compound  symmetry  functional  thermal expansion at 300 K (a) [ppm/K]  thermal expansion at 300 K (b) [ppm/K]  thermal expansion at 300 K (c) [ppm/K]
Zn4TeSe3  R3m  r2SCAN+rVV10  7.9  7.9  7.0